Calculations on hole transport in Hg2S3Zn (No. 156) with HSE06 + SOC yield a Seebeck coefficient (1e+18 cm⁻³ doping, 900 K) of 618 uV/K, a Seebeck coefficient (1e+19 cm⁻³ doping, 900 K) of 485 uV/K, a Seebeck coefficient (1e+20 cm⁻³ doping, 900 K) of 290 uV/K and a Seebeck coefficient (1e+21 cm⁻³ doping, 900 K) of 116 uV/K. Calculations on conduction-band electrons in Cs2PSe5 (No. 2) with r²SCAN + SOC yield a Seebeck coefficient (1e+18 cm⁻³ doping, 900 K) of -677 uV/K, a Seebeck coefficient (1e+19 cm⁻³ doping, 900 K) of -479 uV/K, a Seebeck coefficient (1e+20 cm⁻³ doping, 900 K) of -280 uV/K and a Seebeck coefficient (1e+21 cm⁻³ doping, 900 K) of -78 uV/K. Calculations on hole transport in Br2F10Ge (No. 14) with HSE06 + SOC (remark: The holes are so heavy that they may hop rather than move in bands, which the calculation assumes) yield a Seebeck coefficient (1e+18 cm⁻³ doping, 900 K) of 848 uV/K, a Seebeck coefficient (1e+19 cm⁻³ doping, 900 K) of 650 uV/K, a Seebeck coefficient (1e+20 cm⁻³ doping, 900 K) of 451 uV/K and a Seebeck coefficient (1e+21 cm⁻³ doping, 900 K) of 250 uV/K. With HSE06 + SOC, we obtain for hole transport in AsBaS2 (No. 14) a Seebeck coefficient (1e+18 cm⁻³ doping, 900 K) of 726 uV/K, a Seebeck coefficient (1e+19 cm⁻³ doping, 900 K) of 528 uV/K, a Seebeck coefficient (1e+20 cm⁻³ doping, 900 K) of 329 uV/K and a Seebeck coefficient (1e+21 cm⁻³ doping, 900 K) of 126 uV/K. Calculations on hole transport in lead(II) zirconate (No. 38) with r²SCAN + SOC yield a Seebeck coefficient (1e+18 cm⁻³ doping, 900 K) of 674 uV/K, a Seebeck coefficient (1e+19 cm⁻³ doping, 900 K) of 478 uV/K, a Seebeck coefficient (1e+20 cm⁻³ doping, 900 K) of 295 uV/K and a Seebeck coefficient (1e+21 cm⁻³ doping, 900 K) of 170 uV/K. With r²SCAN + SOC, we obtain for conduction-band electrons in LHO pyrochlore a Seebeck coefficient (1e+18 cm⁻³ doping, 900 K) of -834 uV/K, a Seebeck coefficient (1e+19 cm⁻³ doping, 900 K) of -635 uV/K, a Seebeck coefficient (1e+20 cm⁻³ doping, 900 K) of -436 uV/K and a Seebeck coefficient (1e+21 cm⁻³ doping, 900 K) of -234 uV/K. Calculations on conduction-band electrons in S6SnTe2 (No. 12) with HSE06 + SOC yield a Seebeck coefficient (1e+18 cm⁻³ doping, 900 K) of -556 uV/K, a Seebeck coefficient (1e+19 cm⁻³ doping, 900 K) of -376 uV/K, a Seebeck coefficient (1e+20 cm⁻³ doping, 900 K) of -204 uV/K and a Seebeck coefficient (1e+21 cm⁻³ doping, 900 K) of -90 uV/K. Calculations on holes in Mg3Si9B36C (R3m) with r²SCAN + SOC (remark: The undoped crystal's own electrons and holes change the coefficient by 10 μV/K or more up to 10¹⁸ per cm³ at 900 K, and the second set's often at heavier doping and lower temperature too. Those values hang on the gap, and on giving electrons and holes the same relaxation time. r2SCAN usually makes a gap too narrow. HSE06 gives these bands a gap of 1.64 eV) yield a Seebeck coefficient (1e+18 cm⁻³ doping, 900 K) of 659 uV/K, a Seebeck coefficient (1e+19 cm⁻³ doping, 900 K) of 515 uV/K, a Seebeck coefficient (1e+20 cm⁻³ doping, 900 K) of 318 uV/K and a Seebeck coefficient (1e+21 cm⁻³ doping, 900 K) of 137 uV/K. Calculations on hole transport in O8Sr6Ti (No. 225) with r²SCAN + SOC yield a Seebeck coefficient (1e+18 cm⁻³ doping, 900 K) of 846 uV/K, a Seebeck coefficient (1e+19 cm⁻³ doping, 900 K) of 648 uV/K, a Seebeck coefficient (1e+20 cm⁻³ doping, 900 K) of 450 uV/K and a Seebeck coefficient (1e+21 cm⁻³ doping, 900 K) of 253 uV/K. With HSE06 + SOC, we obtain for conduction-band electrons in Sb4Se3 (No. 166) a Seebeck coefficient (1e+18 cm⁻³ doping, 900 K) of 12 uV/K, a Seebeck coefficient (1e+19 cm⁻³ doping, 900 K) of 11 uV/K and a Seebeck coefficient (1e+21 cm⁻³ doping, 900 K) of -80 uV/K. With HSE06 + SOC, we obtain for holes in Bi3SbTe6 (P21/m) a Seebeck coefficient (1e+20 cm⁻³ doping, 900 K) of 255 uV/K and a Seebeck coefficient (1e+21 cm⁻³ doping, 900 K) of 111 uV/K. With r²SCAN + SOC, we obtain for hole transport in OSeZn2 (No. 122) (remark: The undoped crystal's own electrons and holes change the coefficient by 10 μV/K or more up to 10¹⁸ per cm³ at 900 K, and the second set's often at heavier doping and lower temperature too. Those values hang on the gap, and on giving electrons and holes the same relaxation time. r2SCAN usually makes a gap too narrow. HSE06 gives these bands a gap of 1.80 eV) a Seebeck coefficient (1e+18 cm⁻³ doping, 900 K) of 697 uV/K, a Seebeck coefficient (1e+19 cm⁻³ doping, 900 K) of 600 uV/K, a Seebeck coefficient (1e+20 cm⁻³ doping, 900 K) of 403 uV/K and a Seebeck coefficient (1e+21 cm⁻³ doping, 900 K) of 212 uV/K. Calculations on conduction-band electrons in F8TiZn2 (No. 12) with r²SCAN + SOC (remark: The electrons are so heavy that they may hop rather than move in bands, which the calculation assumes) yield a Seebeck coefficient (1e+18 cm⁻³ doping, 900 K) of -844 uV/K, a Seebeck coefficient (1e+19 cm⁻³ doping, 900 K) of -645 uV/K, a Seebeck coefficient (1e+20 cm⁻³ doping, 900 K) of -447 uV/K and a Seebeck coefficient (1e+21 cm⁻³ doping, 900 K) of -248 uV/K. Calculations on conduction-band electrons in Ag2HgSiTe4 (No. 121) with r²SCAN + SOC (remark: The undoped crystal's own electrons and holes change the coefficient by 10 μV/K or more up to 10¹⁹ per cm³ at 600 K and up to 10¹⁹ at 900 K, and the second set's often at heavier doping and lower temperature too. Those values hang on the gap, and on giving electrons and holes the same relaxation time. r2SCAN usually makes a gap too narrow. HSE06 gives these bands a gap of 0.48 eV) yield a Seebeck coefficient (1e+18 cm⁻³ doping, 900 K) of -127 uV/K, a Seebeck coefficient (1e+19 cm⁻³ doping, 900 K) of -168 uV/K and a Seebeck coefficient (1e+20 cm⁻³ doping, 900 K) of -144 uV/K. With HSE06 + SOC, we obtain for conduction-band electrons in BiLuO4 (No. 14) a Seebeck coefficient (1e+18 cm⁻³ doping, 900 K) of -520 uV/K, a Seebeck coefficient (1e+19 cm⁻³ doping, 900 K) of -324 uV/K and a Seebeck coefficient (1e+20 cm⁻³ doping, 900 K) of -148 uV/K. Calculations on holes in BaGaAlO4 (C2) with HSE06 + SOC yield a Seebeck coefficient (1e+18 cm⁻³ doping, 900 K) of 807 uV/K, a Seebeck coefficient (1e+19 cm⁻³ doping, 900 K) of 609 uV/K, a Seebeck coefficient (1e+20 cm⁻³ doping, 900 K) of 411 uV/K and a Seebeck coefficient (1e+21 cm⁻³ doping, 900 K) of 217 uV/K. Calculations on conduction-band electrons in hafnium chloronitride (No. 166) with HSE06 + SOC yield a Seebeck coefficient (1e+18 cm⁻³ doping, 900 K) of -688 uV/K, a Seebeck coefficient (1e+19 cm⁻³ doping, 900 K) of -489 uV/K, a Seebeck coefficient (1e+20 cm⁻³ doping, 900 K) of -291 uV/K and a Seebeck coefficient (1e+21 cm⁻³ doping, 900 K) of -99 uV/K. With r²SCAN + SOC, we obtain for electrons in BaO2 (C2/c) a Seebeck coefficient (1e+18 cm⁻³ doping, 900 K) of -694 uV/K, a Seebeck coefficient (1e+19 cm⁻³ doping, 900 K) of -496 uV/K, a Seebeck coefficient (1e+20 cm⁻³ doping, 900 K) of -302 uV/K and a Seebeck coefficient (1e+21 cm⁻³ doping, 900 K) of -136 uV/K. With HSE06 + SOC, we obtain for hole transport in AgAu3S2 (No. 166) a Seebeck coefficient (1e+18 cm⁻³ doping, 900 K) of 749 uV/K, a Seebeck coefficient (1e+19 cm⁻³ doping, 900 K) of 551 uV/K, a Seebeck coefficient (1e+20 cm⁻³ doping, 900 K) of 360 uV/K and a Seebeck coefficient (1e+21 cm⁻³ doping, 900 K) of 197 uV/K. Calculations on conduction-band electrons in BaSb (No. 189) with HSE06 + SOC yield a Seebeck coefficient (1e+18 cm⁻³ doping, 900 K) of -325 uV/K, a Seebeck coefficient (1e+19 cm⁻³ doping, 900 K) of -388 uV/K, a Seebeck coefficient (1e+20 cm⁻³ doping, 900 K) of -233 uV/K and a Seebeck coefficient (1e+21 cm⁻³ doping, 900 K) of -92 uV/K. Calculations on conduction-band electrons in CaLaNS (No. 160) with r²SCAN + SOC yield a Seebeck coefficient (1e+18 cm⁻³ doping, 900 K) of -704 uV/K, a Seebeck coefficient (1e+19 cm⁻³ doping, 900 K) of -506 uV/K, a Seebeck coefficient (1e+20 cm⁻³ doping, 900 K) of -310 uV/K and a Seebeck coefficient (1e+21 cm⁻³ doping, 900 K) of -131 uV/K. With HSE06 + SOC, we obtain for holes in Zn2Ga2O5 (R3m) a Seebeck coefficient (1e+18 cm⁻³ doping, 900 K) of 817 uV/K, a Seebeck coefficient (1e+19 cm⁻³ doping, 900 K) of 619 uV/K, a Seebeck coefficient (1e+20 cm⁻³ doping, 900 K) of 421 uV/K and a Seebeck coefficient (1e+21 cm⁻³ doping, 900 K) of 223 uV/K. Calculations on conduction-band electrons in BiF7Si (No. 4) with HSE06 + SOC (remark: The electrons are so heavy that they may hop rather than move in bands, which the calculation assumes) yield a Seebeck coefficient (1e+18 cm⁻³ doping, 900 K) of -800 uV/K, a Seebeck coefficient (1e+19 cm⁻³ doping, 900 K) of -602 uV/K, a Seebeck coefficient (1e+20 cm⁻³ doping, 900 K) of -403 uV/K and a Seebeck coefficient (1e+21 cm⁻³ doping, 900 K) of -203 uV/K. Calculations on holes in ZrTi2Ni9 (R-3m) with HSE06 + SOC yield a Seebeck coefficient (1e+18 cm⁻³ doping, 900 K) of 16 uV/K, a Seebeck coefficient (1e+19 cm⁻³ doping, 900 K) of 16 uV/K, a Seebeck coefficient (1e+20 cm⁻³ doping, 900 K) of 17 uV/K and a Seebeck coefficient (1e+21 cm⁻³ doping, 900 K) of 28 uV/K. Calculations on conduction-band electrons in Ag2CuPS4 (No. 82) with r²SCAN + SOC yield a Seebeck coefficient (1e+18 cm⁻³ doping, 900 K) of -484 uV/K, a Seebeck coefficient (1e+19 cm⁻³ doping, 900 K) of -293 uV/K, a Seebeck coefficient (1e+20 cm⁻³ doping, 900 K) of -155 uV/K and a Seebeck coefficient (1e+21 cm⁻³ doping, 900 K) of -114 uV/K. Calculations on hole transport in O9Rb2Si4 (No. 176) with r²SCAN + SOC yield a Seebeck coefficient (1e+18 cm⁻³ doping, 900 K) of 805 uV/K, a Seebeck coefficient (1e+19 cm⁻³ doping, 900 K) of 606 uV/K, a Seebeck coefficient (1e+20 cm⁻³ doping, 900 K) of 408 uV/K and a Seebeck coefficient (1e+21 cm⁻³ doping, 900 K) of 210 uV/K. With HSE06 + SOC, we obtain for conduction-band electrons in β-dilithium sulfate (No. 14) a Seebeck coefficient (1e+18 cm⁻³ doping, 900 K) of -578 uV/K, a Seebeck coefficient (1e+19 cm⁻³ doping, 900 K) of -380 uV/K and a Seebeck coefficient (1e+20 cm⁻³ doping, 900 K) of -192 uV/K. Calculations on conduction-band electrons in NiPSc (No. 62) with r²SCAN + SOC (remark: The undoped crystal's own electrons and holes change the coefficient by 10 μV/K or more up to 10²⁰ per cm³ at 300 K, up to 10²¹ at 600 K and up to 10²¹ at 900 K, and the second set's often at heavier doping and lower temperature too. Those values hang on the overlap, and on giving electrons and holes the same relaxation time. r2SCAN can close a real gap. HSE06 gives these bands no gap) yield a Seebeck coefficient (1e+18 cm⁻³ doping, 900 K) of -40 uV/K, a Seebeck coefficient (1e+19 cm⁻³ doping, 900 K) of -41 uV/K, a Seebeck coefficient (1e+20 cm⁻³ doping, 900 K) of -54 uV/K and a Seebeck coefficient (1e+21 cm⁻³ doping, 900 K) of -108 uV/K. Calculations on hole transport in B4WY (No. 55) with r²SCAN + SOC (remark: The undoped crystal's own electrons and holes change the coefficient by 10 μV/K or more up to 10¹⁸ per cm³ at 300 K, up to 10¹⁹ at 600 K and up to 10²⁰ at 900 K, and the second set's often at heavier doping and lower temperature too. Those values, of which some even have their sign reversed, hang on the gap, and on giving electrons and holes the same relaxation time. r2SCAN usually makes a gap too narrow. HSE06 gives these bands a gap of 0.44 eV) yield a Seebeck coefficient (1e+18 cm⁻³ doping, 900 K) of -65 uV/K, a Seebeck coefficient (1e+19 cm⁻³ doping, 900 K) of -43 uV/K, a Seebeck coefficient (1e+20 cm⁻³ doping, 900 K) of 126 uV/K and a Seebeck coefficient (1e+21 cm⁻³ doping, 900 K) of 142 uV/K. Calculations on conduction-band electrons in BiGaO3 (No. 161) with r²SCAN + SOC yield a Seebeck coefficient (1e+18 cm⁻³ doping, 900 K) of -690 uV/K, a Seebeck coefficient (1e+19 cm⁻³ doping, 900 K) of -492 uV/K, a Seebeck coefficient (1e+20 cm⁻³ doping, 900 K) of -296 uV/K and a Seebeck coefficient (1e+21 cm⁻³ doping, 900 K) of -120 uV/K. Calculations on hole transport in α-sodium monouranate with r²SCAN + SOC yield a Seebeck coefficient (1e+18 cm⁻³ doping, 900 K) of 794 uV/K, a Seebeck coefficient (1e+19 cm⁻³ doping, 900 K) of 596 uV/K, a Seebeck coefficient (1e+20 cm⁻³ doping, 900 K) of 398 uV/K and a Seebeck coefficient (1e+21 cm⁻³ doping, 900 K) of 206 uV/K. With r²SCAN + SOC, we obtain for conduction-band electrons in monoclinic silicon diphosphate (No. 14) a Seebeck coefficient (1e+18 cm⁻³ doping, 900 K) of -556 uV/K, a Seebeck coefficient (1e+19 cm⁻³ doping, 900 K) of -358 uV/K and a Seebeck coefficient (1e+20 cm⁻³ doping, 900 K) of -172 uV/K.